First-principles data

r²SCAN predicts that KTl3Cr2O8 (P-3m1, No. 164) has an E_hull of 3 meV/atom, an atomization energy per atom of 4.32 eV per atom, a mass per unit volume of 5.90 g/cc and an energy of formation including the spin-orbit interaction of -1.652 eV per atom.

r2SCAN+rVV10 gives Sb2TeS2 (C2/m, No. 12) an E_hull of 115 meV/atom, an atomization energy per atom of 2.99 eV per atom, a mass per unit volume of 4.79 g/cc and an energy of formation including the spin-orbit interaction of -0.130 eV per atom.